Computed values

Crystal	Symmetry	Functional	Result
Zr5Rh4Pd	P4/mmm	r2SCAN meta-GGA	hull distance 77 meV atom⁻¹; cohesive energy 6.19 eV/atom; total DOS at the Fermi energy 0.84 per eV per atom; band value of the electronic specific heat coefficient 19.7 mJ/(mol K²); D_calc 9.06 g cm⁻³
Y₁₅Si₉C	P6₃mc	r2SCAN meta-GGA	hull distance 0.0 meV atom⁻¹; cohesive energy 5.25 eV/atom; total DOS at the Fermi energy 0.56 per eV per atom; band value of the electronic specific heat coefficient 33.2 mJ/(mol K²); D_calc 4.43 g cm⁻³
YRh₄Ge₆	I4̄2m	r2SCAN meta-GGA	hull distance 33 meV atom⁻¹; cohesive energy 5.07 eV/atom; total DOS at the Fermi energy 0.30 per eV per atom; band value of the electronic specific heat coefficient 7.8 mJ/(mol K²); D_calc 8.10 g cm⁻³
La4Ir2Au	R-3m	r2SCAN+rVV10	hull distance 54 meV atom⁻¹; cohesive energy 5.84 eV/atom; total DOS at the Fermi energy 0.79 per eV per atom; band value of the electronic specific heat coefficient 13.02 mJ/(mol K²); D_calc 8.91 g cm⁻³; formation energy with SOC -0.680 eV/atom
Tl₂CaPaS₄	P2/m	r2SCAN+rVV10	hull distance 30 meV atom⁻¹; cohesive energy 4.76 eV/atom; total DOS at the Fermi energy 0.23 per eV per atom; band value of the electronic specific heat coefficient 4.32 mJ/(mol K²); D_calc 6.35 g cm⁻³; formation energy with SOC -1.464 eV/atom
BaMg₂Au₃	Cmcm	r2SCAN meta-GGA	hull distance 23 meV atom⁻¹; cohesive energy 3.29 eV/atom; total DOS at the Fermi energy 0.43 per eV per atom; band value of the electronic specific heat coefficient 6.00 mJ/(mol K²); D_calc 8.94 g cm⁻³; formation energy with SOC -0.669 eV/atom
Li₃Ac₂InPb₄	P4̄m2	r2SCAN meta-GGA	hull distance 0.0 meV atom⁻¹; cohesive energy 3.13 eV/atom; total DOS at the Fermi energy 0.13 per eV per atom; band value of the electronic specific heat coefficient 3.0 mJ/(mol K²); D_calc 8.76 g cm⁻³; formation energy with SOC -0.614 eV/atom
Ni₅Zn	Pmmn	r2SCAN meta-GGA	hull distance 26 meV atom⁻¹; cohesive energy 4.18 eV/atom; total DOS at the Fermi energy 0.94 per eV per atom; band value of the electronic specific heat coefficient 13.26 mJ/(mol K²); D_calc 9.17 g cm⁻³
AgNb₃S₆	P6₃/mcm	r2SCAN meta-GGA	hull distance 0.0 meV atom⁻¹; cohesive energy 5.11 eV/atom; total DOS at the Fermi energy 0.59 per eV per atom; band value of the electronic specific heat coefficient 13.8 mJ/(mol K²); D_calc 4.83 g cm⁻³
Pd₈GaSb₂	Immm	r2SCAN meta-GGA	hull distance 34 meV atom⁻¹; cohesive energy 4.16 eV/atom; total DOS at the Fermi energy 0.31 per eV per atom; band value of the electronic specific heat coefficient 7.9 mJ/(mol K²); D_calc 10.73 g cm⁻³; formation energy with SOC -0.446 eV/atom
MgHfZrZn	P4mm	r2SCAN meta-GGA	hull distance 66 meV atom⁻¹; cohesive energy 3.91 eV/atom; total DOS at the Fermi energy 0.78 per eV per atom; band value of the electronic specific heat coefficient 7.36 mJ/(mol K²); D_calc 7.39 g cm⁻³; formation energy with SOC -0.098 eV/atom
Y₂Co₃Al₉	Cmcm	r2SCAN meta-GGA	hull distance 0.0 meV atom⁻¹; cohesive energy 4.44 eV/atom; total DOS at the Fermi energy 0.41 per eV per atom; band value of the electronic specific heat coefficient 13.6 mJ/(mol K²); D_calc 4.57 g cm⁻³
CaLa₄Se₅	I4/m	r2SCAN+rVV10	hull distance 26 meV atom⁻¹; cohesive energy 5.52 eV/atom; total DOS at the Fermi energy 0.48 per eV per atom; band value of the electronic specific heat coefficient 11.4 mJ/(mol K²); D_calc 5.95 g cm⁻³
NbW₇	P4/mmm	r2SCAN meta-GGA	hull distance 2 meV atom⁻¹; cohesive energy 7.81 eV/atom; total DOS at the Fermi energy 0.32 per eV per atom; band value of the electronic specific heat coefficient 6.00 mJ/(mol K²); D_calc 17.77 g cm⁻³; formation energy with SOC -0.030 eV/atom
TlAgSbTe₃	P2₁/m	r2SCAN+rVV10	hull distance 44 meV atom⁻¹; cohesive energy 2.78 eV/atom; total DOS at the Fermi energy 0.41 per eV per atom; band value of the electronic specific heat coefficient 5.82 mJ/(mol K²); D_calc 7.25 g cm⁻³; formation energy with SOC -0.122 eV/atom
CaSc2Zr3N6	C2/m	r2SCAN meta-GGA	hull distance 28 meV atom⁻¹; cohesive energy 6.63 eV/atom; total DOS at the Fermi energy 0.20 per eV per atom; band value of the electronic specific heat coefficient 5.6 mJ/(mol K²); D_calc 5.54 g cm⁻³
Ta₄SiSb₂	I4/mcm	r2SCAN meta-GGA	hull distance 31 meV atom⁻¹; cohesive energy 6.29 eV/atom; total DOS at the Fermi energy 0.59 per eV per atom; band value of the electronic specific heat coefficient 9.80 mJ/(mol K²); D_calc 12.49 g cm⁻³; formation energy with SOC -0.359 eV/atom
Hf₂Rh₃Al	P3̄m1	r2SCAN meta-GGA	hull distance 52 meV atom⁻¹; cohesive energy 6.43 eV/atom; total DOS at the Fermi energy 0.53 per eV per atom; band value of the electronic specific heat coefficient 7.50 mJ/(mol K²); D_calc 11.96 g cm⁻³; formation energy with SOC -0.997 eV/atom
CaFe₂Al₂C	P4/mmm	r2SCAN meta-GGA	hull distance 215 meV atom⁻¹; cohesive energy 4.43 eV/atom; total DOS at the Fermi energy 0.31 per eV per atom; band value of the electronic specific heat coefficient 4.38 mJ/(mol K²); D_calc 4.15 g cm⁻³
MgPd₁₄Bi	P4/mmm	r2SCAN meta-GGA	hull distance 21 meV atom⁻¹; cohesive energy 4.02 eV/atom; total DOS at the Fermi energy 1.10 per eV per atom; band value of the electronic specific heat coefficient 41.4 mJ/(mol K²); D_calc 11.53 g cm⁻³; formation energy with SOC -0.171 eV/atom
Cu6ZnIn	Pmm2	r2SCAN meta-GGA	hull distance 28 meV atom⁻¹; cohesive energy 3.43 eV/atom; total DOS at the Fermi energy 0.28 per eV per atom; band value of the electronic specific heat coefficient 5.20 mJ/(mol K²); D_calc 9.06 g cm⁻³
ordered V₂W₀.₅Mo₂.₅	P4/mmm	r2SCAN meta-GGA	hull distance 12 meV atom⁻¹; cohesive energy 5.60 eV/atom; total DOS at the Fermi energy 0.55 per eV per atom; band value of the electronic specific heat coefficient 6.45 mJ/(mol K²); D_calc 9.86 g cm⁻³; formation energy with SOC -0.115 eV/atom
Mg₃CuSn	Pmma	r2SCAN meta-GGA	hull distance 172 meV atom⁻¹; cohesive energy 2.49 eV/atom; total DOS at the Fermi energy 0.33 per eV per atom; band value of the electronic specific heat coefficient 3.90 mJ/(mol K²); D_calc 4.15 g cm⁻³; formation energy with SOC -0.028 eV/atom
BaAu₄Ga₂Al	R3̄m	r2SCAN meta-GGA	hull distance 106 meV atom⁻¹; cohesive energy 3.57 eV/atom; total DOS at the Fermi energy 0.28 per eV per atom; band value of the electronic specific heat coefficient 5.36 mJ/(mol K²); D_calc 10.69 g cm⁻³; formation energy with SOC -0.459 eV/atom